Simulation summary

formula & symmetry & theory & electron effective mass for density of states calculations [m_0] & 300 K effective density of conduction-band states NC [cm⁻³] & energy difference between the first and second conduction bands [eV] & hole effective mass mh* [m_0] & mdh* [m_0] & 300 K effective density of valence-band states NV [cm⁻³] \\
\hline
Sr2CaBi2 & P-3m1 & r2SCAN+rVV10 & 0.13 & 1.1e+18 & 0.79 & 0.29 & 0.77 & 1.7e+19 \\